Computed values

Within r²SCAN+rVV10, MoS2Se2V (P-6m2) is found to have a shear modulus of 31.5 GPa, a Young modulus of 77.6 GPa, a Poisson's ratio of 0.23, a density ρ of 5.33 g/cm3, a hydrostatic bulk modulus of 37.4 GPa and a universal anisotropic index of 4.6.

InNiSe3Ti (P2_1/m) was studied in r²SCAN, where its shear modulus equals 20.8 GPa, its Young modulus equals 52.4 GPa, its Poisson's ratio equals 0.26, its density ρ equals 5.82 g/cm3, its hydrostatic bulk modulus equals 34.1 GPa and its universal anisotropic index equals 1.7.

Y4Zn (C2/m) was studied in r²SCAN, where its shear modulus equals 24.4 GPa, its Young modulus equals 61.9 GPa, its Poisson's ratio equals 0.27, its density ρ equals 4.78 g/cm3, its hydrostatic bulk modulus equals 44.2 GPa and its universal anisotropic index equals 2.3.

Within r²SCAN+U, β-triuranium octoxide is found to have a shear modulus of 59.0 GPa, a Young modulus of 157 GPa, a Poisson's ratio of 0.33, a density ρ of 8.23 g/cm3, a hydrostatic bulk modulus of 150 GPa and a universal anisotropic index of 4.5. Measurements on it find a density of 8.38 g/cm³ (β, orthorhombic). Measurements on U3O8 (Amm2) find a Young's modulus of 172.2 GPa (293 K).